According to r2SCAN, harmonic, OsAsSe (P21/c) has a band-edge frequency ratio f_upper/f_lower of the first phononic bandgap calculated with r2SCAN (1 if no gap exists) of 1, a r2SCAN-calculated energy of zero-point motion of 37.5 meV/atom and a vibrational entropy S_vib at 298 K (r2SCAN) of 84.3 J/(mol K).